{"formula": "Ca2Si3", "sg": "Cmcm, orthorhombic", "xc": "r²SCAN", "L*": 59, "a*": 18, "b* coordinate in CIELAB colour space": -10, "chroma (C*ab)": 21}
{"formula": "NbTe4Zr4", "sg": "I4/m, tetragonal", "xc": "r²SCAN", "L*": 72, "a*": 3, "b* coordinate in CIELAB colour space": 8, "chroma (C*ab)": 9}
{"formula": "Au8In2Pd", "sg": "C2/m, monoclinic", "xc": "r²SCAN", "L*": 85, "a*": 1, "b* coordinate in CIELAB colour space": 8, "chroma (C*ab)": 8}
{"formula": "Al7Mg6", "sg": "R-3m, rhombohedral", "xc": "r²SCAN", "L*": 94, "a*": 0.00, "b* coordinate in CIELAB colour space": 0.00, "chroma (C*ab)": 0.00}
{"formula": "MnV3Zr2", "sg": "R-3m, rhombohedral", "xc": "r²SCAN", "L*": 82, "a*": 2, "b* coordinate in CIELAB colour space": 5, "chroma (C*ab)": 6}
{"formula": "TiCu2", "sg": "I4/mmm", "xc": "r²SCAN", "L*": 78, "a*": -4, "b* coordinate in CIELAB colour space": 8, "chroma (C*ab)": 10}
{"formula": "Mg6Ag10Zn", "sg": "P-31m", "xc": "r²SCAN", "L*": 89, "a*": 3, "b* coordinate in CIELAB colour space": -2, "chroma (C*ab)": 4}
{"formula": "IrSnTm", "sg": "P-62m, hexagonal", "xc": "r²SCAN", "L*": 71, "a*": -1, "b* coordinate in CIELAB colour space": -7, "chroma (C*ab)": 7}
{"formula": "Pd7Pt5", "sg": "C2/m, monoclinic", "xc": "r²SCAN", "L*": 90, "a*": 0.00, "b* coordinate in CIELAB colour space": 5, "chroma (C*ab)": 5}
{"formula": "SrMgCu2", "sg": "Pmmn", "xc": "r²SCAN", "L*": 88, "a*": 0.00, "b* coordinate in CIELAB colour space": 8, "chroma (C*ab)": 8}
{"formula": "In9LaY2", "sg": "P4/mmm, tetragonal", "xc": "r²SCAN", "L*": 88, "a*": -1, "b* coordinate in CIELAB colour space": 2, "chroma (C*ab)": 2}
{"formula": "AlCu3Ge4Sr2", "sg": "P-4m2, tetragonal", "xc": "r²SCAN", "L*": 70, "a*": 3, "b* coordinate in CIELAB colour space": -5, "chroma (C*ab)": 5}
{"formula": "In2Mg8Zn", "sg": "Immm, orthorhombic", "xc": "r²SCAN", "L*": 92, "a*": -1, "b* coordinate in CIELAB colour space": -2, "chroma (C*ab)": 2}
{"formula": "RhRuV", "sg": "P3m1, trigonal", "xc": "r²SCAN", "L*": 86, "a*": -1, "b* coordinate in CIELAB colour space": -1, "chroma (C*ab)": 2}
{"formula": "Au4Ba3Mg2", "sg": "C2/m, monoclinic", "xc": "r²SCAN", "L*": 85, "a*": -7, "b* coordinate in CIELAB colour space": 16, "chroma (C*ab)": 17}
{"formula": "GeNi5Te2", "sg": "I4/mmm, tetragonal", "xc": "r²SCAN+rVV10", "L*": 82, "a*": -1, "b* coordinate in CIELAB colour space": 10, "chroma (C*ab)": 10}